SCAN+rVV10 gives bcc indium a unit cell volume (2 atoms) of 52.58 Å³ and a volume per atom of 26.29 Å³.
r2SCAN meta-GGA gives MgHg2 in P4/nmm a unit cell volume (Z = 2) of 136.3 Å³.
MACE-MPA-0 (machine-learned potential) predicts that the V-Ni compound V<sub>4</sub>Ni<sub>3</sub> in P6/mmm has a unit cell volume (Z = 1) of 85.19 Å³.
WC predicts that the zirconium titanium palladium silicide ZrTiPd<sub>2</sub>Si<sub>4</sub> in Pm has a unit cell volume (8 atoms) of 123.0 Å³.